First-principles data

L21 Co₂NbAl / r²SCAN / average Bader volume of Co 16.0 Å^3 / average Bader volume of Nb 13.3 Å^3 / average Bader volume of Al 7.0 Å^3
Sr2SnBiP in P21/m / HSE06+SOC / intrinsic Seebeck coefficient along the direction of highest electrical conductivity at 300 K -399 μV/K / intrinsic Seebeck coefficient along the direction of highest electrical conductivity at 600 K -293 μV/K / intrinsic Seebeck coefficient along the direction of highest electrical conductivity at 900 K -236 μV/K / intrinsic S at T = 300 K along the principal axis with the second-largest σ -498 μV/K / intrinsic S at T = 600 K along the principal axis with the second-largest σ -294 μV/K / intrinsic S at T = 900 K along the principal axis with the second-largest σ -218 μV/K
NdClF₂ in Cmcm, #63 / r²SCAN / enthalpy of formation -3.86 eV per atom
β-tin(II) selenide, p-type conduction / r2SCAN+SOC (remark: The undoped crystal's own electrons and holes change the coefficient by 10 μV/K or more up to 10¹⁸ per cm³ at 600 K and up to 10¹⁹ at 900 K, and the second set's often at heavier doping and lower temperature too. Those values hang on the gap, and on giving electrons and holes the same relaxation time. r2SCAN usually makes a gap too narrow. HSE06 gives these bands a gap of 0.45 eV) / maximum power factor per unit relaxation time (PF/τ) at 300 K 16 ×10¹⁰ W/(m K² s) / maximum power factor per unit relaxation time (PF/τ) at 600 K 45 ×10¹⁰ W/(m K² s) / maximum power factor per unit relaxation time (PF/τ) at 900 K 74 ×10¹⁰ W/(m K² s)
AlSiCN in Pca2₁, #29 / r²SCAN / incompressibility 218 GPa
BiSb3S6 in Cm / PET-OMAD-S+D3(BJ) (machine-learned potential) / lowest ω_opt(Γ) (< 0 if imaginary) 51.69 cm-1
intermetallic MoRuNiAl in F4̄3m, #216 / r2SCAN+rVV10 / magnetic moment per atom 0.32 μB per atom
Sc₄CN in P2/m, #10 / r²SCAN / plasma frequency ω_p 2.61 eV / Fermi velocity v_F (rms) 2.61 ×10⁵ m/s / bulk resistivity × electron mean free path 19.7 ×10⁻¹⁶ Ω m² / minimum plasma frequency 2.49 eV / largest principal plasma frequency 2.82 eV / ρ_0λ along the best axis 17.3 ×10⁻¹⁶ Ω m²
intermetallic FePd₉Sn₂ in P4/mmm, #123 / r²SCAN / Fe 3d partial density of states at the Fermi level per eV per Fe atom 0.33 / Pd 4d partial density of states at the Fermi level per eV per Pd atom 0.41 / Sn 5s partial density of states at the Fermi level per eV per Sn atom 0.087 / Sn 5p partial density of states at the Fermi level per eV per Sn atom 0.23
Cu₂HgGeTeSe₃ in Cm, #8, conduction electrons / HSE06+SOC / thermoelectric power (TEP) at 900 K with doping of 1e+18 per cubic centimetre -225 μV/K / thermoelectric power (TEP) at 900 K with doping of 1e+19 per cubic centimetre -225 μV/K / thermoelectric power (TEP) at 900 K with doping of 1e+20 per cubic centimetre -111 μV/K
Zr₂GeAsTe₂ in P4̄m2, #115 / r2SCAN+D3(BJ) / V/N 21.8 Å³/atom
SrCaTeSe in R3m, #160, Dy_Ca defect, in the growth limit that most favours this defect / r2SCAN+rVV10 with HSE06 band edges / energy of defect formation with the Fermi level at the gap centre -0.65 eV